{"compound": "CsKSe", "space_group": "F-43m, No. 216", "method": "SevenNet-0 (machine-learned potential)", "volume of the conventional unit cell [Å³]": 549.0, "number of formula units Z": 4}
{"compound": "ScCu4Ga", "space_group": "F-43m", "method": "r2SCAN", "conventional cell volume (24 atoms) [Å³]": 325.7, "volume per atom [Å³]": 13.57}
{"compound": "strontium thioaluminate", "space_group": "I-4, No. 82", "method": "PBE", "unit cell volume (14 atoms) [Å³]": 348.2, "volume per atom [Å³]": 24.87}
{"compound": "InAl3STe5", "space_group": "Cm, No. 8", "method": "rVV10", "unit-cell volume [Å³]": 622.6, "number of formula units Z": 2}
{"compound": "C12H4I4O2S4", "space_group": "P-1, No. 2", "method": "r2SCAN+D3(BJ)", "conventional cell volume [Å³]": 438.3, "number of atoms in the cell": 26}
{"compound": "Sn2Re2STe7", "space_group": "P3m1", "method": "r2SCAN+rVV10", "unit-cell volume [Å³]": 330.6, "number of formula units Z": 1}
{"compound": "barium diselenide", "space_group": "C2/m, No. 12", "method": "r2SCAN", "cell volume V (Z = 2) [Å³]": 192.6}
{"compound": "Sr2ZnSi3", "space_group": "Imm2, No. 44", "method": "r2SCAN", "unit cell volume [Å³]": 275.0, "number of formula units Z": 2}
{"compound": "Bi3SbTe6", "space_group": "Cm", "method": "PBE+D3(BJ)", "unit-cell volume [Å³]": 662.6, "number of atoms in the cell": 20}
{"compound": "LiGdAg2Ir2(SO4)6", "space_group": "Cc, No. 9", "method": "r2SCAN", "volume of the conventional unit cell [Å³]": 1780, "number of atoms in the cell": 144}
{"compound": "rhombohedral dibismuth triselenide", "space_group": "R-3m, No. 166", "method": "r2SCAN+rVV10", "volume of the conventional unit cell (hexagonal axes) [Å³]": 436.2, "number of atoms in the cell": 15}
{"compound": "PbMgF6", "space_group": "R3, No. 146", "method": "r2SCAN+rVV10", "cell volume V (hexagonal axes, Z = 3) [Å³]": 348.5}
{"compound": "MgSiSb2", "space_group": "Pna2_1, No. 33", "method": "PBE", "cell volume V (16 atoms) [Å³]": 497.2}
{"compound": "CsMn(PO4)2", "space_group": "C2/m, No. 12", "method": "r2SCAN+U", "cell volume V (Z = 2) [Å³]": 361.9, "volume per atom [Å³]": 15.08}
{"compound": "Zr6Ru5Cu", "space_group": "Immm", "method": "r2SCAN", "volume of the unit cell (Z = 2) [Å³]": 415.9}
{"compound": "IrAg2Cu3", "space_group": "P2/m, No. 10", "method": "TM", "volume of the conventional unit cell [Å³]": 81.45, "number of formula units Z": 1}
{"compound": "InGaAlP3", "space_group": "P3m1", "method": "PBEsol", "conventional cell volume [Å³]": 131.5, "number of formula units Z": 1}
{"compound": "Fe4Rh3", "space_group": "R-3m, No. 166", "method": "r2SCAN", "unit cell volume (hexagonal axes, 21 atoms) [Å³]": 277.8}
{"compound": "Fe6Co5Ni", "space_group": "P-3m1", "method": "r2SCAN", "cell volume V (12 atoms) [Å³]": 137.3, "volume per atom [Å³]": 11.44}
{"compound": "MgAl2Zr7N11", "space_group": "Cm, No. 8", "method": "r2SCAN", "unit-cell volume [Å³]": 1551, "number of formula units Z": 6}
{"compound": "YLuTa2O8", "space_group": "C2", "method": "MACE-MPA-0 (machine-learned potential)", "unit cell volume (24 atoms) [Å³]": 295.8, "volume per atom [Å³]": 12.32}
{"compound": "Pb2Se7O16", "space_group": "P1", "method": "PBEsol", "volume of the unit cell [Å³]": 431.8, "number of atoms in the cell": 25}
{"compound": "Rb2CrO4", "space_group": "Pnma", "method": "r2SCAN+rVV10", "unit-cell volume (Z = 4) [Å³]": 501.2, "volume per atom [Å³]": 17.90}
{"compound": "Hg3STe2", "space_group": "Cmc21", "method": "LDA", "unit cell volume (24 atoms) [Å³]": 731.3}